First-principles data

formula & symmetry & functional & remark & result \\
\hline
Pb3Sr2 & P4/mbm & r²SCAN & - & resistivity times mean free path along worst axis 23.1 ×10⁻¹⁶ Ω m² \\
AsSeS glass (atomic ratio As:Se:S = 10:76:14) & - & r²SCAN+rVV10 & a learned potential made the glass & density 3.943 g/cm³; Young's modulus 12.103 GPa; mean coordination 2.100; mean bond length 2.340 Å; formation energy 0.071 eV/atom \\
Ba2P & I4/mmm & GGA-PBEsol & - & density 5.034 g/cm³; mean distance to the nearest neighbour 3.221 Å; lattice constant c 17.39 Å; mean distance from the P site to its 9 nearest neighbours 3.399 Å \\
PtSi2V2 & P4/mbm & GGA-PBEsol & - & lattice constant a 6.182 Å; lattice constant c 3.461 Å \\